At the vdW-DF-cx level, orthorhombic ordered SnS1.5Te0.5 (Ima2, No. 46) shows a theoretical energy of the lowest unoccupied state relative to the highest occupied state of 0.000 eV. At the PBE+D3(BJ) level, a neutral antimony-site vacancy (V_Sb) in rhombohedral Sb2Se3 (R-3m, No. 166) (35-atom host supercell) shows a theoretical energy of the lowest unoccupied state relative to the highest occupied state of 0.000 eV. At the DFT-PBE level, substitutional germanium on the indium site (Ge_In) in GaInO3 II (25% Ge substitution) shows a theoretical energy of the lowest unoccupied state relative to the highest occupied state of 0.000 eV. According to vdW-DF-C09, a neutral W vacancy (next to 6 Se) in WMoS2Se2 (P3m1) (36-atom cell) has a theoretical energy of the lowest unoccupied state relative to the highest occupied state of 0.000 eV. According to PBE0, substitutional antimony on the germanium site (Sb_Ge) in monoclinic ordered Sn0.25Ge0.25Si0.5O2 (C2, No. 5) (site fraction 1/4) has a theoretical energy of the lowest unoccupied state relative to the highest occupied state of 2.709 eV, a total spin moment per cell of 1 Bohr magnetons and a maximum local spin moment of 0.207 Bohr magnetons. At the PBE+D3(BJ) level, Sb substituting for Se (site 3 of 4) in TiSnSe4 (P3m1) (1 in 16) shows a theoretical energy of the lowest unoccupied state relative to the highest occupied state of 0.000 eV.